Simulation summary

Y2SiO4Se in Pbcm, orthorhombic
functional: DFT (r2SCAN)
static dielectric constant: 19.0

barium copper titanium sulfide BaCuTiS3 in Cmcm, orthorhombic
functional: r2SCAN and HSE06
static dielectric constant: 19.0

RbUO2(NO3)3 in R-3c
functional: DFT (r2SCAN)
static dielectric constant: 4.6

BaPdF6 in R-3
functional: DFT (r2SCAN)
static dielectric constant: 7.6